Computed values

LiScI4 (P2/m)
functional: optB88-vdW
cell volume (Z = 1): 209.1 Å³

NaZn2ScS4 (P3m1)
functional: r²SCAN
unit cell volume: 318.1 Å³
number of atoms in the cell: 16

CuF<sub>6</sub>K<sub>3</sub> (Ia-3)
functional: r²SCAN
cell volume: 1387 Å³
number of formula units Z: 8

PtRuTb<sub>2</sub> (Fm-3m)
functional: r²SCAN
unit-cell volume: 324.8 Å³
number of atoms in the cell: 16